Calculated properties

K2P2Si [Ibam] was studied in r²SCAN+rVV10, where its elastic modulus c11 equals 44.8 GPa, its elastic modulus c12 equals 18.4 GPa, its elastic modulus c13 equals 12.4 GPa, its elastic modulus c22 equals 55.4 GPa, its elastic modulus c23 equals 6.1 GPa and its elastic modulus c33 equals 93.5 GPa.
C6H12CaO12Zn [C2/c] was studied in r²SCAN+rVV10, where its elastic modulus c11 equals 37.3 GPa, its elastic modulus c12 equals 32.9 GPa, its elastic modulus c13 equals 14.8 GPa, its elastic modulus c22 equals 90.6 GPa, its elastic modulus c23 equals 19.6 GPa and its elastic modulus c33 equals 73.5 GPa.
Mg2InWO6 [P1] was studied in r²SCAN+U, where its elastic modulus c24 equals -6.1 GPa, its elastic modulus c25 equals -1.8 GPa, its elastic modulus c26 equals -3.0 GPa, its elastic modulus c34 equals 0.4 GPa, its elastic modulus c35 equals -1.7 GPa and its elastic modulus c36 equals 0.8 GPa.
Within r²SCAN+U, calcium ferrite (CaFe2O4) is found to have an elastic modulus c11 of 293 GPa, an elastic modulus c12 of 93.1 GPa, an elastic modulus c13 of 120 GPa, an elastic modulus c22 of 349 GPa, an elastic modulus c23 of 114 GPa and an elastic modulus c33 of 317 GPa.
Within r²SCAN+U+rVV10, C4H12N2O10P2V2 [P21/c] is found to have an elastic modulus c46 of -0.9 GPa.
AuInYb [P-62m] was studied in r2SCAN, where its elastic modulus c11 equals 115 GPa, its elastic modulus c12 equals 54.0 GPa, its elastic modulus c13 equals 63.1 GPa, its elastic modulus c33 equals 82.8 GPa and its elastic modulus c44 equals 41.0 GPa.
Ba2F6Zn [Cmce] was studied in r2SCAN, where its elastic modulus c44 equals 41.7 GPa, its elastic modulus c55 equals 33.8 GPa and its elastic modulus c66 equals 32.8 GPa.
Within r2SCAN, YZrPt2 [Amm2] is found to have an elastic modulus c11 of 191 GPa, an elastic modulus c12 of 113 GPa, an elastic modulus c13 of 145 GPa, an elastic modulus c22 of 155 GPa, an elastic modulus c23 of 114 GPa and an elastic modulus c33 of 194 GPa.
Rh2NbIn [P4/mmm] was studied in r2SCAN, where its elastic modulus c11 equals 301 GPa, its elastic modulus c12 equals 130 GPa, its elastic modulus c13 equals 156 GPa, its elastic modulus c33 equals 283 GPa, its elastic modulus c44 equals 103 GPa and its elastic modulus c66 equals 62.4 GPa.
Within r2SCAN, Ca3CuIn3Sn2 [P-62m] is found to have an elastic modulus c11 of 90.2 GPa, an elastic modulus c12 of 36.2 GPa, an elastic modulus c13 of 26.6 GPa, an elastic modulus c33 of 91.3 GPa and an elastic modulus c44 of 38.3 GPa.
Within r2SCAN, Pd2Sn2Y [P4/nmm] is found to have an elastic modulus c11 of 126 GPa, an elastic modulus c12 of 79.8 GPa, an elastic modulus c13 of 98.5 GPa, an elastic modulus c33 of 144 GPa, an elastic modulus c44 of 18.8 GPa and an elastic modulus c66 of 27.8 GPa.
Within r2SCAN, AlBaN5O3Si4 [Cmc21] is found to have an elastic modulus c44 of 93.4 GPa, an elastic modulus c55 of 95.8 GPa and an elastic modulus c66 of 46.0 GPa.
Within r²SCAN+rVV10, C16H18N4Na2O12V2 [P-1] is found to have an elastic modulus c11 of 24.5 GPa, an elastic modulus c12 of 21.5 GPa, an elastic modulus c13 of 7.9 GPa, an elastic modulus c22 of 41.1 GPa, an elastic modulus c23 of 9.2 GPa and an elastic modulus c33 of 28.3 GPa.
Within r²SCAN+rVV10, C15H9ClO [P21] is found to have an elastic modulus c46 of 3.6 GPa.
Within r2SCAN, Ba6PdRhSr2 [Fm-3m] is found to have an elastic modulus c11 of 27.3 GPa, an elastic modulus c12 of 8.7 GPa and an elastic modulus c44 of 9.3 GPa.
Within r²SCAN+rVV10, LaS3Y [Pnma] is found to have an elastic modulus c11 of 153 GPa, an elastic modulus c12 of 54.3 GPa, an elastic modulus c13 of 61.4 GPa, an elastic modulus c22 of 97.7 GPa, an elastic modulus c23 of 45.5 GPa and an elastic modulus c33 of 94.9 GPa.
Within r2SCAN, Bi2MgRhO6 [P21/c] is found to have an elastic modulus c46 of 0.9 GPa.
LaNi4Zn [P-6m2] was studied in r2SCAN, where its elastic modulus c11 equals 197 GPa, its elastic modulus c12 equals 106 GPa, its elastic modulus c13 equals 91.0 GPa, its elastic modulus c33 equals 257 GPa and its elastic modulus c44 equals 55.0 GPa.
CaCu4Ga2O14Sr4Y [C2] was studied in r2SCAN, where its elastic modulus c46 equals -2.7 GPa.
Within r2SCAN, CaCuSn [Imm2] is found to have an elastic modulus c44 of 34.8 GPa, an elastic modulus c55 of 48.8 GPa and an elastic modulus c66 of 34.5 GPa.
Within r2SCAN, AgPdGaO4 [Imma] is found to have an elastic modulus c11 of 215 GPa, an elastic modulus c12 of 118 GPa, an elastic modulus c13 of 129 GPa, an elastic modulus c22 of 261 GPa, an elastic modulus c23 of 154 GPa and an elastic modulus c33 of 201 GPa.
Within r²SCAN+rVV10 and r²SCAN, GaInTe3 [Cc] is found to have an elastic modulus c11 of 53.2 GPa, an elastic modulus c12 of 16.7 GPa, an elastic modulus c13 of 16.0 GPa, an elastic modulus c22 of 48.3 GPa, an elastic modulus c23 of 9.6 GPa and an elastic modulus c33 of 65.8 GPa.
phase III Na2O4S was studied in r2SCAN, where its elastic modulus c44 equals 27.1 GPa, its elastic modulus c55 equals 29.6 GPa and its elastic modulus c66 equals 15.6 GPa.
Within r2SCAN, Tl2Zn(SeO4)2·6H2O [P21/c] is found to have an elastic modulus c46 of 0.7 GPa.